Computed values

* Zn3CdS4 (P-43m): DFT-PBEsol maximum zone-centre vibrational frequency of the computational cell 318.8 1/cm, ZnS–CdS mixing energy (F-43m endmembers as reference) 14.84 meV atom⁻¹
* YO2 (Amm2, orthorhombic): DFT-HSE06 maximum zone-centre vibrational frequency of the computational cell 911.3 1/cm
* IrRuTiCd (Imm2, orthorhombic): MACE-MPA-0 (machine-learned potential) maximum zone-centre vibrational frequency of the computational cell 217.0 1/cm
* In2Ge2O7 (P21/c, monoclinic): DFT-PBEsol maximum zone-centre vibrational frequency of the computational cell 1023 1/cm